First-principles data

Within r2SCAN, Nd3Si2S8I (C2/c) (absolute temperature 300 K) is found to have a phonon thermal conductivity in the a direction inside one 100 nm grain of 0.72 W/(m·K), a b-axis lattice thermal conductivity of a single 100 nm grain of 0.79 W/(m·K) and a lattice thermal conductivity along the c axis within a single 100 nm grain of 0.89 W/(m·K).
Zn4O3S (I-42m) (at 300 K) was studied in r2SCAN, where its phonon thermal conductivity in the a direction inside one 100 nm grain equals 10 W/(m·K), its b-axis lattice thermal conductivity of a single 100 nm grain equals 10 W/(m·K) and its lattice thermal conductivity along the c axis within a single 100 nm grain equals 9.1 W/(m·K).
Within r2SCAN+U, vanadium dioxide (VO2) (C2/m) (absolute temperature 300 K) is found to have a phonon thermal conductivity in the a direction inside one 100 nm grain of 8.2 W/(m·K), a b-axis lattice thermal conductivity of a single 100 nm grain of 15 W/(m·K) and a lattice thermal conductivity along the c axis within a single 100 nm grain of 15 W/(m·K).